Computed values

According to DFT-r2SCAN, F7HfIn3 (space group Cm) has an average Bader volume of In of 31.0 Å3, an average Bader volume of Hf of 9.8 Å3 and an average Bader volume of F of 16.4 Å3.
According to DFT-r2SCAN, LaNi2P2Y (space group P-3m1) has a mean imaginary dielectric constant ε₂ due to interband transitions at wavelengths of 800 to 2500 nm of 19.
At the PBE0 level, a Hf–N defect pair (Hf(Zr)–N(O)) in monoclinic zirconium(IV) oxide (remark: Hf_Zr–N_O(+5) may not be converged) shows a pairing energy for (Hf(Zr)-N(O))^{•••••} from Hf(Zr)^{×} + N(O)^{•••••} (positive = bound) of 0.02 eV.
At the DFT-r2SCAN level, Pt2Zn3Zr2 (space group C2/m) shows a second-order elastic constant C46 of -1.4 GPa.
According to r2SCAN+rVV10, FrGdMnSe3 (space group Cmcm) has a main component V_zz of the EFG tensor at Mn of -3.46 ×10²¹ V/m², an EFG asymmetry parameter η at the Mn site of 0.28, a magnitude of the Mn quadrupole coupling constant of 27.6 MHz and a Mn NQR frequency ν_NQR (highest line) of 8.15 MHz.
According to r2SCAN+rVV10, Te2TiV (space group P6_3/mmc) has an E_form of -0.64 eV per atom.
At the r2SCAN+rVV10 level, MgMn3Se4 (space group Pmn2_1) shows a second-order elastic constant C11 of 73.4 GPa, a second-order elastic constant C12 of 44.6 GPa, a second-order elastic constant C13 of 42.3 GPa, a second-order elastic constant C22 of 71.7 GPa, a second-order elastic constant C23 of 41.6 GPa and a second-order elastic constant C33 of 80.0 GPa.
According to DFT-HSE06, CrSe4Ti (space group P2/m) has a computed E_g of 0.00 eV.